Calculated properties

Nb7Si2O11 in P-3m1, #164 was studied in GGA-PBEsol, where its M_tot per f.u. equals 0.00 Bohr magnetons.
Ni6PtFe5 in Cmmm, #65 was studied in N12 (remark: another spin order may be lower), where its M_tot per f.u. equals 16.94 Bohr magnetons.
Within GGA-PBEsol, SmRhP in I41md (remark: other calculations of this phase find no net moment) is found to have a M_tot per f.u. of 5.49 Bohr magnetons.
Within r2SCANh, CrCu16Ba7O16 in I-42m, #121 is found to have a M_tot per f.u. of 4.0 Bohr magnetons.
Within r2SCAN+U, FeNiAc2O6 in Fm-3m, #225 is found to have a M_tot per f.u. of 6.0 Bohr magnetons.
Within r2SCAN+rVV10, VAlS4 in I222, #23 is found to have a M_tot per f.u. of 0.00 Bohr magnetons.
filled skutterudite Ru4CeP12 was studied in vdW-DF-cx, where its M_tot per f.u. equals 0.00 Bohr magnetons.
LaOTe2 in Cmcm was studied in r2SCAN+rVV10, where its M_tot per f.u. equals 0.00 Bohr magnetons.